Simulation summary

According to HSE06+D3(BJ), triclinic C8H8Fe2N8O4S2 [P-1] (at 0.5 GPa) (remark: doubtful: the cell isn't fully relaxed) has a lowest optical phonon frequency at Γ (imaginary shown as negative) of 29.77 cm⁻¹. According to r²SCAN+rVV10 with HSE06 band edges, Al vacancy in Al2SbAs [P-4m2] (remark: further charges may be stable) has an E_ZPL (electron capture, initial charge 0) of 0.97 eV, an E_rel (e⁻ capture at q = 0) of 0.26 eV, a mean energy of the phonons coupled to electron capture by a center of charge 0 of 24 meV, a lower bound on the HR factor for electron capture at charge 0 of 10.7, a classical electron capture barrier ΔEb (initial charge 0) of 0.49 eV and an Eem (radiative e⁻ capture, initial charge 0) of 0.71 eV. At the HSE06 + spin-orbit coupling level, holes in Zn(NO3)2·2H2O [P21/c] shows a thermopower at room temperature for a doping level of 1e+18 cm⁻³ of 647 uV/K, a thermopower at room temperature for a doping level of 1e+19 cm⁻³ of 450 uV/K, a thermopower at room temperature for a doping level of 1e+20 cm⁻³ of 258 uV/K and a thermopower at room temperature for a doping level of 1e+21 cm⁻³ of 102 uV/K. At the DFT (r2SCAN) level, CsIn3 [I-4m2] (at 300 K) shows a κL along a in a single 100 nm grain of 0.44 W/(m K), a single-grain lattice thermal conductivity κl (b axis, 100 nm grain) of 0.44 W/(m K) and a single-grain lattice thermal conductivity κl (c axis, 100 nm grain) of 0.43 W/(m K). At the DFT (r2SCAN) level, trigonal ScCuBeP2 [P3m1] shows a scandium 3d density of states at the Fermi energy per eV per scandium atom of 0.12, a copper 3d density of states at the Fermi energy per eV per copper atom of 0.026 and a phosphorus 3p density of states at the Fermi energy per eV per phosphorus atom of 0.034. According to DFT (r2SCAN), Ca2NiRuSi2 [P-4m2] has a n(Ni 3d) per atom summed over filled states of 8.9, an occupied Ni 3d band centre relative to EF of -2.49 eV, a n(Ru 4d) per atom summed over filled states of 7.7, an occupied Ru 4d band centre relative to EF of -2.93 eV, a n(Si 3p) per atom summed over filled states of 3.4 and an occupied Si 3p band centre relative to EF of -3.19 eV. According to DFT (PBEsol), tetragonal MnAuLi [I4mm] (remark: without LO-TO splitting) has an ω_max(Γ) of 425 cm⁻¹. At the PET-OMat-S+D3(BJ) (machine-learned potential) level, trigonal ScIn2N3 [P-3m1] shows a B0 of 182 GPa. At the DFT (r2SCAN) level, Ge7Si [P-43m] shows a calculated Eg of 0.5 eV. At the DFT (r2SCAN) level, orthorhombic Ba3Pd4Si4 [Immm] shows an optical dielectric constant (real part, 633 nm) of -5.4 and an imaginary part of the relative permittivity at 633 nm of 10. At the r²SCAN + spin-orbit coupling level, p-type conduction in rhombohedral Y6UO12 [R-3] (remark: The holes are so heavy that they may hop rather than move in bands, which the calculation assumes) shows a maximum S²σ/τ at room temperature of 13 ×10¹⁰ W/(m K² s), a maximum S²σ/τ at 600 K of 14 ×10¹⁰ W/(m K² s) and a maximum S²σ/τ at 900 K of 15 ×10¹⁰ W/(m K² s). At the DFT (r2SCAN) level, LaPtZn2Si [Imm2] shows a n(La 5d) per atom summed over filled states of 2.5, an occupied La 5d band centre relative to EF of -2.37 eV, a n(La 4f) per atom summed over filled states of 0.2, an occupied La 4f band centre relative to EF of -1.93 eV, a n(Pt 5d) per atom summed over filled states of 9.1 and an occupied Pt 5d band centre relative to EF of -3.42 eV. At the DFT (r2SCAN) level, chalcopyrite AgAlS2 [I-42d] (-1% uniaxial strain along [001]) (remark: without LO-TO splitting) shows an ω_max(Γ) of 443 cm⁻¹. At the DFT (r2SCAN) level, monoclinic LiAu2Zn2 [C2/m] shows a nearest-neighbour bond length d(Au–Zn) of 2.65 angstrom and a nearest-neighbour bond length d(Li–Au) of 2.68 angstrom. According to DFT (r2SCAN), orthorhombic AcAlN2 [P2_12_12_1] has a volume per atom of 16 Å^3/atom. According to r²SCAN shifted to the HSE06 gap, orthorhombic InNbO4 [Pnc2] has a real part of the refractive index for E ∥ a at 589 nm of 2.24, an index of refraction for b-polarized light (589 nm) of 2.23 and an index of refraction for c-polarized light (589 nm) of 2.10. According to r²SCAN+rVV10, amorphous La40.1Sc2.1O46.8N11 (remark: a learned potential made the glass) has a material density of 5.97 g cm⁻³. According to optB88-vdW, monoclinic Ga4GeSb2Te [Cm] (remark: doubtful: it includes the strain energy of another functional's geometry) has an energy relative to the ordered I-42m structure of 23.35 meV/atom. According to DFT (r2SCAN), hexagonal Ca3(BO3)P [P6_3/mmc] (at 300 K) has a wavenumber below which modes carry 50% of the heat in a polycrystal with 100 nm grains of 98 cm⁻¹ and a wavenumber below which modes carry 90% of the heat in a polycrystal with 100 nm grains of 226 cm⁻¹. At the DFT (r2SCAN) level, cubic Pb2AlTaO6 (100) [Fm-3m] shows an E_vac − E_VBM of 5.5 eV. According to DFT (r2SCAN), orthorhombic YPt2Ge [Cmcm] has an optical dielectric constant (real part, 633 nm) of 8.3 and an imaginary part of the relative permittivity at 633 nm of 18. At the r²SCAN+rVV10 level, I-42d MgSiAs2(001) on F-43m CuBr(100), fit 2 (remark: not checked against measurements) shows a VBO (film relative to the substrate) of -1.02 eV and a CBO (film relative to the substrate) of -0.44 eV. At the r²SCAN+rVV10 level, amorphous Si31.1Ca12.7O19.1N37.1 (remark: a learned potential made the glass) shows a harmonic lattice specific heat CV at 500 K of 0.911 J/g·K and a harmonic lattice specific heat CV at 600 K of 0.967 J/g·K. According to DFT (r2SCAN), monoclinic CaIn2SiO6 [Cc] (at 2 GPa) has an a of 10.73 angstrom, a b of 9.043 angstrom, a c of 5.555 angstrom, a D_calc of 5.103 g cm⁻³, an average nearest-neighbor distance ⟨dNN⟩ of 1.893 angstrom and a minimum distance from O to its nearest neighbors of 1.614 angstrom. At the r²SCAN with HSE06 band edges level, a vacant Al site (VAl) in orthorhombic Ga2AlN3 [Imm2] (in the growth that favours it most) shows an E_form at the VBM (q = +3) of 4.42 eV, an E_form at the VBM (q = +2) of 5.37 eV, an E_form at the VBM (q = 0) of 7.06 eV, an E_form at the VBM (q = -1) of 8.91 eV, an E_form at the VBM (q = -2) of 11.10 eV and an E_form at the VBM (q = -3) of 14.07 eV. According to DFT (r2SCAN), tetragonal SmSbS (001) [P4/nmm] has a surface formation energy of 0.6 J m⁻². According to DFT (r2SCAN), cubic Zr4CoGa12 [Im-3m] has a principal component of the electric field gradient at the zirconium site of 4.55 ×10²¹ V/m², a ηQ(Zr) of 0.00, a magnitude of CQ(Zr) of 19.4 MHz, a position of the highest-frequency peak in the zirconium NQR spectrum of 5.81 MHz and a principal component of the electric field gradient at the cobalt site of 0.00 ×10²¹ V/m². According to r²SCAN+rVV10 with HSE06 band edges, N incorporated on the S sublattice (NS) in monoclinic LaInGeS4 [P2_1] (site 2a at 0.01 0.26 0.78) has a (1+/1-) defect level above the top of the valence band of 0.86 eV and a (1+/1-) defect level below the bottom of the conduction band of 1.31 eV. According to r²SCAN+rVV10 shifted to the HSE06 gap, monoclinic C23H12OS2 [C2] has a calculated optical absorption onset relative to Eg of 0.04 eV, an α at 589 nm (direct transitions only) of 0.00 per μm and an ideal solar cell efficiency for a 0.5 μm thick absorber with direct absorption only of 22.3 %. At the r²SCAN+U level, monoclinic K2BaPuBr8 [P2/m] shows an average QTAIM atomic volume of K of 23.0 Å^3, an average QTAIM atomic volume of Ba of 29.8 Å^3, an average QTAIM atomic volume of Pu of 19.4 Å^3 and an average QTAIM atomic volume of Br of 44.0 Å^3. According to r²SCAN+rVV10, Ag(111) on HfSi(111) (FeB structure) has an ideal work of separation of 2.25 J m⁻², an interfacial work of adhesion (bounded above by 2γ of the metal) of 2.25 J m⁻², a contact angle θ of 36 degrees and an interface distance d_int of 1.52 angstrom. At the hybrid DFT (HSE06) level, K2TlGa3F12 [R-3m] shows a calculated Eg of 5.8 eV.